First-principles data

formula, space group, functional, result
InGeIrO6, "P-31c, no. 163", r²SCAN, G 82.4 GPa; elastic modulus (E) 215 GPa; Poisson's ratio ν 0.31; D_calc 7.88 g/cm^3; bulk modulus B 178 GPa; universal anisotropy factor AU 0.27
SrLa8Zr7N16, P1, r²SCAN, G 107 GPa; elastic modulus (E) 268 GPa